Calculations on Ra3SiO5 [I4/mcm, no. 140] with r²SCAN yield a volume of the unit cell (Z = 4) of 651.6 Å³.
Calculations on CsSc(SeO3)2 [P6_3mc, no. 186] with GGA-PBE yield a volume of the unit cell (20 atoms) of 406.2 Å³ and a volume per atom of 20.31 Å³.
With HSE, we obtain for NbCo2Si [Fm-3m] a volume of the unit cell of 201.1 Å³ and a number of formula units Z of 4.
Calculations on Ni2AgSn4 [C2/m] with HISS yield a volume of the unit cell of 272.6 Å³ and a number of formula units Z of 2.